Simulation summary

Q: What does HSE06 give for Ba4As2Te (space group I-42d)?
A: The calculated E_g is 1.8 eV.

Q: What does r²SCAN give for Ag3AlGa2O6 (space group C2/m) (+1% uniaxial strain along [001])?
A: The calculated E_g is 1.4 eV.

Task: estimate the vdW-DF2 result for MnCoPtAl (space group F-43m).
Answer: calculated E_g 0.0 eV

Q: What does HSE06 give for Rb₃Cu₃As₂ (space group R-3m)?
A: The calculated E_g is 2.1 eV.

Task: estimate the HSE03 result for the (110) CoNi₂Sn₄ surface (space group C2/m) (film thickness 7.6 Å).
Answer: calculated E_g 0.0 eV

Q: What does HSE06 give for Li₂InAlSe₂S₂ (space group C2)?
A: The calculated E_g is 3.6 eV.

Q: What does r²SCAN give for rock-salt MgSe (space group Fm-3m)?
A: The calculated E_g is 2.5 eV.
In the lab, MgSe (zinc blende, F-43m) shows a band gap of 4.05 eV (300 K).

Task: estimate the r²SCAN+rVV10 result for PtAuTe₄ (space group C2/m).
Answer: calculated E_g 0.0 eV

Task: estimate the HSE06 result for Ba₂LaAg₅O₆ (space group C2/m).
Answer: calculated E_g 2.0 eV

Task: estimate the HSE06 result for C₉H₁₂CuN₄O₄ (space group P-1).
Answer: calculated E_g 4.0 eV

Task: estimate the HSE06 result for CsRbPbS₂ (space group C2/m).
Answer: calculated E_g 1.6 eV

Q: What does LDA give for KZn2BSe3Cl2 (space group R32)?
A: The calculated E_g is 2.2 eV.

Q: What does WC give for Li₃N (space group Pm-3m)?
A: The calculated E_g is 0.7 eV.
When Li3N (P6/mmm) is measured, the band gap is 2.2 eV (300 K).

Task: estimate the r²SCAN result for ScPd₅Si (space group P4/mmm).
Answer: calculated E_g 0.0 eV

Task: estimate the HSE06 result for MgBeGeO4 (space group Pnma).
Answer: calculated E_g 6.2 eV

Task: estimate the HSE06 result for CdPo (space group F-43m).
Answer: calculated E_g 0.1 eV